Simulation summary

Calculations on YZrPd2 (P4/mmm) with r²SCAN yield an absorption cross section per particle volume (C_abs/V) for a small sphere immersed in water, 400 to 700 nm of 27 μm²/μm³ and an absorption cross section per particle volume (C_abs/V) for a small sphere immersed in water, 700 to 1350 nm of 7.4 μm²/μm³.